DFT results

Formula; Theory; Remark; Harmonic cV at 500 K [J g⁻¹ K⁻¹]; Harmonic cV at 600 K [J g⁻¹ K⁻¹]
non-crystalline Si0.73Zr0.12Ti0.09B0.06O1.97; r²SCAN+rVV10; a learned potential made the glass; 0.869; 0.923